DFT results

[r2SCAN + SOC] r-boron monosulfide, n-type carriers: Seebeck coefficient at 900 K (doping 1e+18 per cm³) = -771 μV/K, Seebeck coefficient at 900 K (doping 1e+19 per cm³) = -572 μV/K, Seebeck coefficient at 900 K (doping 1e+20 per cm³) = -375 μV/K, Seebeck coefficient at 900 K (doping 1e+21 per cm³) = -181 μV/K
[r2SCAN] Bi4O5I2 (space group P21): electron mass (along b) = 0.36 m_e, electron mass (at 10° from [101]) = 0.77 m_e, electron mass (at 6° from [10−1]) = 2.8 m_e
[r2SCAN+D4] Ge₂As₂Te₅ (space group P-3m1): net magnetic moment = 0.00 μB per atom
[PBE0] Sn4Te3SeH4I4 (space group R3m): computed band gap = 1.26 eV
[r2SCAN] Pd₈AsP₂ (space group Cm): states at the Fermi level per eV per atom of its element (Pd 4d) = 0.28, states at the Fermi level per eV per atom of its element (As 4s) = 0.090, states at the Fermi level per eV per atom of its element (As 4p) = 0.56, states at the Fermi level per eV per atom of its element (P 3p) = 0.34
[r2SCAN] La2Mg3Ni2Zn (space group Cm): states at the Fermi level per eV per atom of its element (La 5d) = 0.96, states at the Fermi level per eV per atom of its element (La 4f) = 0.10, states at the Fermi level per eV per atom of its element (Ni 3d) = 0.36, states at the Fermi level per eV per atom of its element (Zn 3d) = 0.008
[r2SCAN+rVV10] CoIrF₆ (space group R-3), under 3 GPa: density of states within about 0.2 eV of the Fermi level = 0.533 states/eV per atom, spin polarisation near the Fermi level = -93.66 %, largest spin moment on one atom = 2.847 μB
[r2SCAN+rVV10] KGaI₄ (space group P2₁/c): computed band gap = 2.89 eV
[OFR2] germanium(II) selenide (space group P6₃/mmc), biaxially strained by -2.4% in the (10-10) plane: density of states within about 0.2 eV of the Fermi level = 0.208 states/eV per atom, mean Fermi velocity = 4.475 10⁵ m/s, energy relative to the unstrained cell = 8.748 meV/atom, mean in-plane stress, positive in tension = -2.909 GPa
[r2SCAN with HSE06's shift] germanium-arsenic-tellurium glass (31 at.% Ge, 32 at.% As and 37 at.% Te) (remark: a learned potential made the glass): refractive index at 1550 nm = 4.399
[r2SCAN + SOC] In2AsP (space group I-42d), holes (remark: The undoped crystal's own electrons and holes change the coefficient by 10 μV/K or more up to 10¹⁸ per cm³ at 600 K and up to 10¹⁹ at 900 K, and the second set's often at heavier doping and lower temperature too. Those values hang on the gap, and on giving electrons and holes the same relaxation time. r2SCAN usually makes a gap too narrow. HSE06 gives these bands a gap of 0.88 eV): highest power factor over relaxation time (300 K) = 10 ×10¹⁰ W/(m K² s), highest power factor over relaxation time (600 K) = 35 ×10¹⁰ W/(m K² s), highest power factor over relaxation time (900 K) = 65 ×10¹⁰ W/(m K² s)
[r2SCAN] LaCuO3 (space group Pbcm): elastic constant (C44) = 58.1 GPa, elastic constant (C55) = 42.2 GPa, elastic constant (C66) = 51.7 GPa